Computed values

compound  symmetry  theory  total magnetic moment per atom [μB per atom]
Nb4 O5  P4_2/nmc, No. 137  GGA-PBEsol  0.00
Na1 O4 Rb1 Ru1  Pnna, No. 52  r²SCAN  0.00